Li2Ba2US5 in C2/m, 600 K by r²SCAN -> median free path ℓ of the phonons that carry heat 16 nm, median group velocity of heat-carrying phonons 2.0 km/s, κ-weighted median phonon relaxation time 7.2 ps
ScAlIrO6 in P-31c, 600 K by r²SCAN -> median free path ℓ of the phonons that carry heat 23 nm, median group velocity of heat-carrying phonons 3.3 km/s, κ-weighted median phonon relaxation time 5.6 ps
titanite-type CaSi2O5, 600 K by r²SCAN -> median free path ℓ of the phonons that carry heat 11 nm, median group velocity of heat-carrying phonons 4.7 km/s, κ-weighted median phonon relaxation time 2.1 ps
graphite (carbon) in P6_3/mmc, 600 K by r2SCAN+rVV10 -> median free path ℓ of the phonons that carry heat 88 nm, median group velocity of heat-carrying phonons 10 km/s, κ-weighted median phonon relaxation time 3.6 ps
Cu2CdSnTe2Se2 in Fmm2, at 300 K by r2SCAN+rVV10 -> median free path ℓ of the phonons that carry heat 97 nm, median group velocity of heat-carrying phonons 1.8 km/s, κ-weighted median phonon relaxation time 51 ps
CaMg6ZnO8 in P4/mmm, 300 K by r²SCAN -> median free path ℓ of the phonons that carry heat 48 nm, median group velocity of heat-carrying phonons 5.3 km/s, κ-weighted median phonon relaxation time 10 ps
CaGa4O7 in C2/c, 300 K by r²SCAN -> median free path ℓ of the phonons that carry heat 42 nm, median group velocity of heat-carrying phonons 2.7 km/s, κ-weighted median phonon relaxation time 13 ps
Sr2Cu3O5 in Cmmm, at 600 K by r²SCAN -> median free path ℓ of the phonons that carry heat 8.7 nm, median group velocity of heat-carrying phonons 3.2 km/s, κ-weighted median phonon relaxation time 2.6 ps
SrMg14FeO16 in Pmmm, at 300 K by r2SCAN+U -> median free path ℓ of the phonons that carry heat 3.5 nm, median group velocity of heat-carrying phonons 4.1 km/s, κ-weighted median phonon relaxation time 1.0 ps
LiMn(CO3)2 in P-1, 300 K by r2SCAN+U -> median free path ℓ of the phonons that carry heat 12 nm, median group velocity of heat-carrying phonons 3.9 km/s, κ-weighted median phonon relaxation time 3.3 ps
CdZnS2 in I-42d, 300 K by r²SCAN -> median free path ℓ of the phonons that carry heat 190 nm, median group velocity of heat-carrying phonons 2.3 km/s, κ-weighted median phonon relaxation time 78 ps
CuFeAsO6 in C2/c, 300 K by r2SCAN+U -> median free path ℓ of the phonons that carry heat 38 nm, median group velocity of heat-carrying phonons 3.7 km/s, κ-weighted median phonon relaxation time 10 ps
SrMnPtO6 in P312, 300 K by r²SCAN -> median free path ℓ of the phonons that carry heat 23 nm, median group velocity of heat-carrying phonons 2.5 km/s, κ-weighted median phonon relaxation time 9.6 ps
Cu2InAlSe4 in I-42m, 300 K by r²SCAN -> median free path ℓ of the phonons that carry heat 230 nm, median group velocity of heat-carrying phonons 2.3 km/s, κ-weighted median phonon relaxation time 85 ps
YCuSe2 in P3m1, 300 K by r²SCAN -> median free path ℓ of the phonons that carry heat 65 nm, median group velocity of heat-carrying phonons 2.2 km/s, κ-weighted median phonon relaxation time 26 ps
CdBeO2 in Pna21, at 300 K by r²SCAN -> median free path ℓ of the phonons that carry heat 77 nm, median group velocity of heat-carrying phonons 2.5 km/s, κ-weighted median phonon relaxation time 23 ps
La3BeCrS7 in P6_3, 300 K by r²SCAN -> median free path ℓ of the phonons that carry heat 55 nm, median group velocity of heat-carrying phonons 2.4 km/s, κ-weighted median phonon relaxation time 18 ps
BaCoP2O7 in P-1, 600 K by r2SCAN+U -> median free path ℓ of the phonons that carry heat 6.6 nm, median group velocity of heat-carrying phonons 2.5 km/s, κ-weighted median phonon relaxation time 2.5 ps
alpha-beryllium bromide, 300 K by r2SCAN+rVV10 -> median free path ℓ of the phonons that carry heat 10 nm, median group velocity of heat-carrying phonons 2.6 km/s, κ-weighted median phonon relaxation time 4.8 ps
corundum-type Mg4Ta2O9 in P-3c1, 600 K by r²SCAN -> median free path ℓ of the phonons that carry heat 27 nm, median group velocity of heat-carrying phonons 3.5 km/s, κ-weighted median phonon relaxation time 6.9 ps
FeCo3 in Fm-3m, 300 K by r²SCAN -> median free path ℓ of the phonons that carry heat 27 nm, median group velocity of heat-carrying phonons 2.5 km/s, κ-weighted median phonon relaxation time 11 ps
HfTiSi2O8 in I-4m2, 600 K by r²SCAN -> median free path ℓ of the phonons that carry heat 13 nm, median group velocity of heat-carrying phonons 3.5 km/s, κ-weighted median phonon relaxation time 3.2 ps
BeI2 in I41/acd, at 300 K by r2SCAN+rVV10 -> median free path ℓ of the phonons that carry heat 24 nm, median group velocity of heat-carrying phonons 1.4 km/s, κ-weighted median phonon relaxation time 17 ps
SrCuSbOSe2 in P2_1/m, 300 K by r²SCAN -> median free path ℓ of the phonons that carry heat 12 nm, median group velocity of heat-carrying phonons 2.0 km/s, κ-weighted median phonon relaxation time 5.7 ps
RbSb2 in C2/m, 300 K by r2SCAN+rVV10 -> median free path ℓ of the phonons that carry heat 7.9 nm, median group velocity of heat-carrying phonons 1.2 km/s, κ-weighted median phonon relaxation time 6.2 ps
Na6MnSe4 in P63mc, at 300 K by r2SCAN+rVV10 -> median free path ℓ of the phonons that carry heat 16 nm, median group velocity of heat-carrying phonons 1.8 km/s, κ-weighted median phonon relaxation time 8.7 ps
As2TeSe6 in C2/m, 300 K by r2SCAN+rVV10 -> median free path ℓ of the phonons that carry heat 23 nm, median group velocity of heat-carrying phonons 1.9 km/s, κ-weighted median phonon relaxation time 11 ps
wurtzite aluminum antimonide in P6_3mc, 600 K by r2SCAN+rVV10 -> median free path ℓ of the phonons that carry heat 110 nm, median group velocity of heat-carrying phonons 2.4 km/s, κ-weighted median phonon relaxation time 36 ps
Sr2ScGaSe5 in Cmc2_1, 300 K by r2SCAN+rVV10 -> median free path ℓ of the phonons that carry heat 20 nm, median group velocity of heat-carrying phonons 1.9 km/s, κ-weighted median phonon relaxation time 9.3 ps
BaBiO(AsO4) in P-1, 600 K by r²SCAN -> median free path ℓ of the phonons that carry heat 11 nm, median group velocity of heat-carrying phonons 2.1 km/s, κ-weighted median phonon relaxation time 4.9 ps
wolframite-type indium tantalate, 300 K by r²SCAN -> median free path ℓ of the phonons that carry heat 49 nm, median group velocity of heat-carrying phonons 2.7 km/s, κ-weighted median phonon relaxation time 17 ps
Mg6Ge2Si in Immm, 600 K by r²SCAN -> median free path ℓ of the phonons that carry heat 13 nm, median group velocity of heat-carrying phonons 3.3 km/s, κ-weighted median phonon relaxation time 3.8 ps